| Formula | Symmetry | Theory | Result |
|---|---|---|---|
| AlIn3P2Sb2 | No. 8 | r2SCAN+SOC | unit cell volume 455.6 Å³; number of formula units Z 2; volume per atom 28.48 Å³ |
| O4RhRu | No. 65 | r²SCAN | unit-cell volume 124.8 Å³; number of atoms in the cell 12 |
| Ga4SSe2Te | No. 156 | SevenNet-l3i5+D3(BJ) (machine-learned potential) | cell volume 204.3 Å³; number of formula units Z 1 |
| AgAu4Lu3Y2 | No. 166 | r²SCAN | unit-cell volume (hexagonal axes, Z = 3) 667.2 Å³ |
| Sb2Tc | No. 58 | r2SCAN+rVV10 | volume of the conventional unit cell (6 atoms) 133.1 Å³ |
| NiPtW2 | No. 47 | PBEsol | unit cell volume (4 atoms) 56.49 Å³ |
| BaMgO2 | No. 152 | PBEsol | unit cell volume (Z = 3) 200.5 Å³ |
| Bi3InO18Si6 | No. 143 | r2SCANh | unit-cell volume 374.1 Å³; number of atoms in the cell 28 |